IrPt4 [I4/m, No. 87]
functional: r²SCAN
energy above hull: 50 meV/atom
cohesive energy: 5.92 eV/atom
states at Fermi level: 1.47 per eV per atom
unenhanced Sommerfeld coefficient: 17.25 mJ/(mol K²)
density: 21.45 g/cm³
formation energy with spin-orbit coupling: 0.051 eV/atom

Ag4In2Al [Cm, No. 8]
functional: r²SCAN
energy above hull: 84 meV/atom
cohesive energy: 2.82 eV/atom
states at Fermi level: 0.29 per eV per atom
unenhanced Sommerfeld coefficient: 4.83 mJ/(mol K²)
density: 8.65 g/cm³

perovskite-type PrRh3B
functional: r²SCAN
energy above hull: 0.0 meV/atom
states at Fermi level: 0.55 per eV per atom
unenhanced Sommerfeld coefficient: 6.45 mJ/(mol K²)
density: 9.98 g/cm³
net moment without 4f moments: 0.62 μB per formula unit

Y3NiAl3Ge2 [P-62m], (10-10) surface, 6.0 Å film
functional: PBEsol+DMFT
electronic heat capacity coefficient γ: 7.335 mJ/(mol K²)

Li3Ga3As4O12 [I-43d]
functional: r2SCAN, harmonic
ratio of the lowest phonon gap's upper edge to its lower (1 if there is no gap) by r2SCAN: 1.48
zero-point energy by r2SCAN: 67.1 meV per atom
vibrational entropy at 298 K by r2SCAN: 466 J/(mol K)

Ca6PtO8 [Fm-3m]
functional: r²SCAN
vibrational entropy (50 K): 10 J/(mol K)
vibrational entropy (100 K): 57 J/(mol K)
vibrational entropy (200 K): 180 J/(mol K)
vibrational entropy (298 K): 291 J/(mol K)
vibrational entropy (600 K): 524 J/(mol K)
vibrational entropy (1000 K): 708 J/(mol K)

Ag3AsO4 [C2/c, No. 15]
functional: r²SCAN
isochoric heat capacity (50 K): 60.8 J/(mol K)
isochoric heat capacity (100 K): 100.0 J/(mol K)
isochoric heat capacity (200 K): 141.6 J/(mol K)
isochoric heat capacity (298 K): 163.2 J/(mol K)
isochoric heat capacity (600 K): 187.2 J/(mol K)
isochoric heat capacity (1000 K): 195.2 J/(mol K)
experiment: Ag3AsO4 (P-43n): heat capacity 173.9 J/(mol K) (298 K)

Ge3P4 [P-43m]
functional: r²SCAN
isochoric heat capacity (50 K): 32.9 J/(mol K)
isochoric heat capacity (100 K): 78.4 J/(mol K)
isochoric heat capacity (200 K): 133.7 J/(mol K)
isochoric heat capacity (298 K): 153.3 J/(mol K)
isochoric heat capacity (600 K): 168.7 J/(mol K)
isochoric heat capacity (1000 K): 172.2 J/(mol K)

NbOF3 [Cmcm, No. 63]
functional: r2SCAN+rVV10
vibrational entropy (50 K): 9.0 J/(mol K)
vibrational entropy (100 K): 32.5 J/(mol K)
vibrational entropy (200 K): 78.5 J/(mol K)
vibrational entropy (298 K): 115.0 J/(mol K)
vibrational entropy (600 K): 191.5 J/(mol K)
vibrational entropy (1000 K): 252.5 J/(mol K)

Ba12IrPd6 [R-3, No. 148]
functional: r²SCAN
energy above hull: 45 meV/atom
cohesive energy: 3.36 eV/atom
states at Fermi level: 0.71 per eV per atom
unenhanced Sommerfeld coefficient: 31.7 mJ/(mol K²)
density: 5.40 g/cm³
formation energy with spin-orbit coupling: -0.398 eV/atom

Ag3CrF8 [C222, No. 21]
functional: r2SCAN+U
energy above hull: 52 meV/atom
states at Fermi level: 0.11 per eV per atom
unenhanced Sommerfeld coefficient: 3.0 mJ/(mol K²)
density: 4.49 g/cm³

LiMg2Rh [Fm-3m, No. 225]
functional: r²SCAN
energy above hull: 0.0 meV/atom
cohesive energy: 2.97 eV/atom
states at Fermi level: 0.33 per eV per atom
unenhanced Sommerfeld coefficient: 3.08 mJ/(mol K²)
density: 4.13 g/cm³

HfGeTe4 [Cmc21]
functional: r2SCAN+rVV10
vibrational entropy (50 K): 41.4 J/(mol K)
vibrational entropy (100 K): 107.4 J/(mol K)
vibrational entropy (200 K): 197.4 J/(mol K)
vibrational entropy (298 K): 254.4 J/(mol K)
vibrational entropy (600 K): 357.0 J/(mol K)
vibrational entropy (1000 K): 433.2 J/(mol K)

RaPbSi2O6 [Cmcm]
functional: r²SCAN
vibrational entropy (50 K): 31 J/(mol K)
vibrational entropy (100 K): 79 J/(mol K)
vibrational entropy (200 K): 161 J/(mol K)
vibrational entropy (298 K): 225 J/(mol K)
vibrational entropy (600 K): 366 J/(mol K)
vibrational entropy (1000 K): 484 J/(mol K)

SrSn(PO4)2 [C2/c]
functional: r²SCAN
isochoric heat capacity (50 K): 34 J/(mol K)
isochoric heat capacity (100 K): 86 J/(mol K)
isochoric heat capacity (200 K): 155 J/(mol K)
isochoric heat capacity (298 K): 198 J/(mol K)
isochoric heat capacity (600 K): 259 J/(mol K)
isochoric heat capacity (1000 K): 283 J/(mol K)

InGaAl2P4 [Amm2, No. 38]
functional: PET-OMAD-S (machine-learned potential)
lowest optical phonon at the zone centre (negative if imaginary): 54.49 cm⁻¹
mean linear thermal expansion coefficient at 300 K: 3.818 10⁻⁶/K
mean Grüneisen parameter at 300 K: 0.529
heat capacity at constant pressure at 300 K: 172.88 J/(mol K)
entropy at 298.15 K: 205.68 J/(mol K)

ScMo2Al [P4mm, No. 99]
functional: r²SCAN
energy above hull: 56 meV/atom
cohesive energy: 4.93 eV/atom
states at Fermi level: 0.35 per eV per atom
unenhanced Sommerfeld coefficient: 3.32 mJ/(mol K²)
density: 6.45 g/cm³

LaCrMnC2 [I-4m2, No. 119]
functional: r²SCAN
energy above hull: 92 meV/atom
cohesive energy: 5.32 eV/atom
states at Fermi level: 0.36 per eV per atom
unenhanced Sommerfeld coefficient: 4.30 mJ/(mol K²)
density: 6.82 g/cm³

LiSr2Pt2Al [Ibam]
functional: r²SCAN
energy above hull: 0.0 meV/atom
cohesive energy: 4.18 eV/atom
states at Fermi level: 0.32 per eV per atom
unenhanced Sommerfeld coefficient: 4.56 mJ/(mol K²)
density: 7.17 g/cm³
formation energy with spin-orbit coupling: -0.798 eV/atom

Ti2NbAl5 [I4/mmm]
functional: PBEsol+DMFT
electronic heat capacity coefficient γ: 14.888 mJ/(mol K²)

L10 CoPt, +1.5% (001) biaxial strain
functional: PBEsol+DMFT
electronic heat capacity coefficient γ: 40.44 mJ/(mol K²)

ScPdCu3Ni [R3m, No. 160], +0.5% (0001) biaxial strain
functional: PBEsol+DMFT
electronic heat capacity coefficient γ: 5.652 mJ/(mol K²)

SrCuNiP2 [F222, No. 22], I-4m2 ordering
functional: PBEsol+DMFT
electronic heat capacity coefficient γ: 4.505 mJ/(mol K²)

LaCu2Al2 [I4/mmm, No. 139]
functional: r²SCAN
energy above hull: 19 meV/atom
cohesive energy: 4.20 eV/atom
states at Fermi level: 0.56 per eV per atom
unenhanced Sommerfeld coefficient: 6.65 mJ/(mol K²)
density: 5.70 g/cm³